First-principles data

Er$_{2}$Ni$_{2}$Pb (space group Cmmm, no. 65) was studied in DFT (r2SCAN), where its elastic constant (C11) equals 105 GPa, its elastic constant (C12) equals 71.2 GPa, its elastic constant (C13) equals 83.4 GPa, its elastic constant (C22) equals 143 GPa, its elastic constant (C23) equals 51.4 GPa and its elastic constant (C33) equals 112 GPa.